DFT results

Task: estimate the r2SCAN result for TiMnP (space group Pnma).
Answer: density 5.73 g/cm³, energy above competing phases -90 meV/atom, cohesive energy 4.83 eV/atom and states at Fermi level 0.21 per eV per atom

Q: What does r2SCAN give for non-crystalline Fe71B23C6 (remark: a learned potential made the glass)?
A: The density is 7.174 g/cm³, the mean coordination is 11.865, the mean bond length is 2.416 Å and the formation energy is 0.046 eV/atom.

Q: What does r2SCAN+rVV10 give for amorphous Ge35As26Se39 (remark: a learned potential made the glass)?
A: The density is 4.670 g/cm³, the Young's modulus is 27.162 GPa, the mean coordination is 2.953, the mean bond length is 2.456 Å and the formation energy is -0.064 eV/atom.

Task: estimate the r2SCAN result for Ti3Pt2B4 (space group P-3m1).
Answer: density 9.70 g/cm³, energy above competing phases 129 meV/atom, cohesive energy 6.50 eV/atom and states at Fermi level 0.27 per eV per atom

Task: estimate the r2SCAN+rVV10 result for Sc2Te3 (space group P21/m).
Answer: density 5.24 g/cm³ and cohesive energy 4.61 eV/atom
When Sc2Te3 (hexagonal) is measured, the density is 5.29 g/cm³ (298 K). When Sc2Te3 (phase not stated) is measured, the cohesive energy is 4.38 eV per atom (heats of formation).

Task: estimate the rev-vdW-DF2 result for SiSe2 (space group P6_3/mmc).
Answer: density 5.041 g/cm³, mean distance to the nearest neighbour 2.577 Å, lattice constant a 3.513 Å, lattice constant c 11.47 Å and shortest distance from Si to another atom 2.577 Å
Measurements on SiSe2 (phase not stated) find a density of 3.665 g/cm³.

Q: What does r2SCAN+U give for HgNi4O5 (space group P6_3/mmc)?
A: The density is 8.16 g/cm³ and the energy above competing phases is 22 meV/atom.

Task: estimate the r2SCAN+rVV10 result for glassy 83.7TiO2·12.2Ta2O5·4.1Lu2O3 (remark: a learned potential made the glass).
Answer: density 5.30 g/cm³

Task: estimate the r2SCAN+rVV10 result for ZnInAsTe (space group R3m).
Answer: density 5.64 g/cm³, energy above competing phases 10 meV/atom and cohesive energy 2.91 eV/atom

Task: estimate the r2SCAN result for TbNi9In2 (space group P4/mbm).
Answer: density 9.49 g/cm³, energy above competing phases 6 meV/atom and states at Fermi level 0.75 per eV per atom

Task: estimate the revTPSS result for Mo8Ga41 (space group R-3).
Answer: density 7.23 g/cm³ and states at Fermi level 0.41 per eV per atom

Q: What does r2SCAN give for Sr3As2O6 (space group R-3)?
A: The density is 4.80 g/cm³, the energy above competing phases is -21 meV/atom and the cohesive energy is 5.02 eV/atom.

Task: estimate the r2SCAN+rVV10 result for AuIn5Se4S4 (space group P-42m).
Answer: density 5.43 g/cm³, energy above competing phases 52 meV/atom and cohesive energy 3.45 eV/atom

Q: What does r2SCAN+rVV10 give for FeC4O4 (space group Ibam)?
A: The density is 2.284 g/cm³, the mean distance to the nearest neighbour is 1.223 Å, the lattice constant a is 6.616 Å, the lattice constant b is 13.61 Å, the lattice constant c is 5.425 Å and the mean distance from the Fe site to its 4 nearest neighbours is 1.794 Å.

Q: What does r2SCAN give for MnGa2Ge (space group P42/mnm)?
A: The density is 6.82 g/cm³, the energy above competing phases is 127 meV/atom and the cohesive energy is 3.21 eV/atom.

Task: estimate the r2SCAN result for ScNb2Zn (space group P4/mmm).
Answer: density 6.852 g/cm³, mean distance to the nearest neighbour 2.808 Å, lattice constant a 3.970 Å, lattice constant c 4.553 Å and mean distance from the Zn site to its 12 nearest neighbours 2.949 Å

Task: estimate the r2SCAN result for MnNb2N3 (space group C2/m).
Answer: density 7.39 g/cm³, energy above competing phases 102 meV/atom, cohesive energy 6.07 eV/atom and states at Fermi level 0.07 per eV per atom

Q: What does r2SCAN+U give for RaV13O18 (space group P1)?
A: The density is 5.62 g/cm³ and the energy above competing phases is -3 meV/atom.

Q: What does r2SCAN give for MnNi7 (space group Fm-3m) (-1.5% isotropic strain within the (001) plane)?
A: The density is 9.046 g/cm³, the mean distance to the nearest neighbour is 2.446 Å, the shortest distance from Mn to its first shell of neighbours is 2.446 Å, the longest distance from Mn to its first shell of neighbours is 2.486 Å and the strain normal to the (001) plane is 1.678 %.

Q: What does r2SCAN+rVV10 give for SrIn2P2 (space group P6_3/mmc)?
A: The density is 4.83 g/cm³, the energy above competing phases is -72 meV/atom and the cohesive energy is 3.65 eV/atom.

Q: What does r2SCAN give for YRh2Si2 (space group P4/nmm) (without spin polarization)?
A: The density is 7.10 g/cm³, the cohesive energy is 5.99 eV/atom and the states at Fermi level is 0.529 per eV per atom.

Q: What does r2SCAN give for SrLa3Mg4 (space group I4_1/amd)?
A: The density is 3.816 g/cm³, the mean distance to the nearest neighbour is 3.453 Å, the lattice constant a is 8.014 Å and the lattice constant c is 16.30 Å.

Q: What does r2SCAN give for Cd3Hf2O7 (space group Cmc2_1)?
A: The density is 8.64 g/cm³, the energy above competing phases is 32 meV/atom and the cohesive energy is 5.48 eV/atom.

Q: What does r2SCAN give for VMo (space group Imma)?
A: The density is 8.50 g/cm³, the energy above competing phases is -2 meV/atom, the cohesive energy is 5.28 eV/atom and the states at Fermi level is 0.67 per eV per atom.

Q: What does r2SCAN give for non-crystalline Fe41Co38P21 (remark: a learned potential made the glass)?
A: The density is 7.57 g/cm³.

Task: estimate the r2SCAN result for TiV2N (space group P4/nmm).
Answer: density 5.79 g/cm³, energy above competing phases 5 meV/atom, cohesive energy 5.71 eV/atom and states at Fermi level 0.62 per eV per atom

Task: estimate the r2SCAN result for K6PbSe4 (space group P6_3mc).
Answer: density 3.16 g/cm³, energy above competing phases 0 meV/atom and cohesive energy 2.84 eV/atom

Q: What does r2SCAN give for diaspore (AlO(OH)) (space group Pnma)?
A: The density is 3.38 g/cm³, the energy above competing phases is -21 meV/atom and the cohesive energy is 5.40 eV/atom.
Experimentally, it has a density of 3.378 g/cm³ (diaspore, X-ray).

Task: estimate the r2SCAN result for rutile PdO2.
Answer: density 7.16 g/cm³, energy above competing phases 47 meV/atom, cohesive energy 3.66 eV/atom and states at Fermi level 0.64 per eV per atom
In the lab, it shows a density of 7.44 g/cm³ (rutile, powder, pycnometric).

Q: What does r2SCAN+rVV10 give for glassy Sb19Te47S34 (remark: a learned potential made the glass)?
A: The density is 4.92 g/cm³.

Q: What does r2SCAN+rVV10 give for amorphous La64Ti36 oxide (remark: a learned potential made the glass)?
A: The density is 5.56 g/cm³.

Q: What does r2SCAN give for Pb2ScSbO6 (space group Pa-3)?
A: The density is 8.34 g/cm³, the energy above competing phases is 32 meV/atom and the cohesive energy is 4.97 eV/atom.